{"compound": "Cs2RbSc9Hf6N18", "space_group": "P-31m", "method": "r²SCAN", "volume [Å³/atom]": 13.2}
{"compound": "V4SiTe4S4", "space_group": "F-43m", "method": "r2SCAN shifted to the HSE06 gap", "direct absorption at 589 nm [per μm]": 13, "efficiency of an ideal solar cell 0.5 μm thick by direct absorption [%]": 27.9}